1. BaCaCu8P4 in No. 12: GGA-PBEsol conventional cell volume 441.3 Å³, number of formula units Z 2, volume per atom 15.76 Å³
2. Cs2Pt3S4 in No. 69: GGA-PBE unit cell volume 1033 Å³, number of atoms in the cell 36, volume per atom 28.69 Å³
3. VMo3 in Immm: PET-MAD-S 1.6 (machine-learned potential) volume of the conventional unit cell 120.3 Å³, number of atoms in the cell 8
4. Hf2TiVO8 in No. 8: r²SCAN unit cell volume 314.0 Å³, number of formula units Z 2
5. Ti7VC4 in No. 160: optB88-vdW volume of the conventional unit cell (hexagonal axes) 468.9 Å³, number of formula units Z 3, volume per atom 13.02 Å³
6. MgY2F8 in No. 12: SevenNet-0 (machine-learned potential) conventional cell volume 295.6 Å³, number of atoms in the cell 22, volume per atom 13.44 Å³
7. PbHgO2 in No. 51: GGA-PBE unit cell volume 136.0 Å³, number of formula units Z 2, volume per atom 17.00 Å³
8. K3Ta2AsS11 in No. 9: SCAN unit cell volume (68 atoms) 1704 Å³